First-principles data

Calculations on BiI₃ in P4₂2₁2 with DFT-PBE yield a volume of the conventional unit cell of 675.0 Å³ and a number of formula units Z of 4. Calculations on double perovskite UCaSr₂O₆ with r²SCAN+rVV10 yield a volume of the conventional unit cell (20 atoms) of 301.6 Å³ and a volume per atom of 15.08 Å³. With DFT-PBEsol, we obtain for Ti₄La₂SrBaO₁₂ in I4/mmm a volume of the conventional unit cell of 482.9 Å³, a number of atoms in the cell of 40 and a volume per atom of 12.07 Å³. With Stillinger-Weber (force field), we obtain for Cd4HgS4Te in Imm2 a volume of the conventional unit cell of 530.4 Å³ and a number of atoms in the cell of 20. With DFT (r2SCAN), we obtain for GaNi in Cmcm a volume of the conventional unit cell of 99.52 Å³, a number of formula units Z of 4 and a volume per atom of 12.44 Å³. With MACE-MPA-0 (machine-learned potential), we obtain for ε-TaN in P6̄2m a volume of the conventional unit cell of 66.98 Å³, a number of formula units Z of 3 and a volume per atom of 11.16 Å³. With GFN1-xTB (tight binding), we obtain for SnGeSi4 in Imm2 a volume of the conventional unit cell (12 atoms) of 286.2 Å³. Calculations on NiSi in Pmmn with MACE-MPA-0 (machine-learned potential) (remark: doubtful: it relaxed to a cell whose proportions differ from the given one's by over 8%) yield a volume of the conventional unit cell (4 atoms) of 46.13 Å³ and a volume per atom of 11.53 Å³.